DFT results

Formula	Symmetry	Method	Result
Ni3Zn4	P63/m	DFT (r2SCAN)	unscreened plasma energy of free electrons 4.97 eV; least unscreened plasma energy over polarisations 4.50 eV; lowest plasmon 12.60 eV; plasmonic quality −ε1/ε2 at 633 nm 0.55; sunlight absorbed by an opaque piece 36 %; daylight through a 10 nm film 33 %
Ba1 In2 Pd1 Rh1	P4/nmm, #129	DFT (r2SCAN)	unscreened plasma energy of free electrons 4.01 eV; least unscreened plasma energy over polarisations 2.97 eV; lowest plasmon 10.32 eV; plasmonic quality −ε1/ε2 at 633 nm 0.55; sunlight absorbed by an opaque piece 37 %; daylight through a 10 nm film 34 %
Ni9Sn2S2	I-4m2	DFT (r2SCAN)	unscreened plasma energy of free electrons 3.09 eV; least unscreened plasma energy over polarisations 1.92 eV; lowest plasmon 17.58 eV; plasmonic quality −ε1/ε2 at 633 nm 0.70; sunlight absorbed by an opaque piece 37 %; daylight through a 10 nm film 31 %
Sc5MgIr6	Immm	DFT (r2SCAN)	unscreened plasma energy of free electrons 5.12 eV; least unscreened plasma energy over polarisations 4.96 eV; lowest plasmon 12.81 eV; plasmonic quality −ε1/ε2 at 633 nm 0.71; sunlight absorbed by an opaque piece 37 %; daylight through a 10 nm film 37 %
Al3 Cu2 Sr4	C2/m, #12	DFT (r2SCAN)	unscreened plasma energy of free electrons 2.95 eV; least unscreened plasma energy over polarisations 2.27 eV; lowest plasmon 10.47 eV; plasmonic quality −ε1/ε2 at 633 nm 0.63; sunlight absorbed by an opaque piece 40 %; daylight through a 10 nm film 40 %
Ba2 La1 S4 Sr1	P2/m, #10	r2SCAN+rVV10	unscreened plasma energy of free electrons 3.14 eV; least unscreened plasma energy over polarisations 2.96 eV; lowest plasmon 1.39 eV; interband onset 0.69 eV; width of clear window above plasmon 2.11 eV; sunlight absorbed by an opaque piece 71 %
Ba2 Cu1 Pt4 Sn3	P-4m2, #115	DFT (r2SCAN)	unscreened plasma energy of free electrons 4.34 eV; least unscreened plasma energy over polarisations 3.10 eV; lowest plasmon 11.72 eV; plasmonic quality −ε1/ε2 at 633 nm 0.27; sunlight absorbed by an opaque piece 40 %; daylight through a 10 nm film 37 %
La2 Mg1 Pd3 Zn4	P-4m2, #115	DFT (r2SCAN)	unscreened plasma energy of free electrons 4.29 eV; least unscreened plasma energy over polarisations 3.01 eV; lowest plasmon 11.98 eV; plasmonic quality −ε1/ε2 at 633 nm 0.71; sunlight absorbed by an opaque piece 32 %; daylight through a 10 nm film 37 %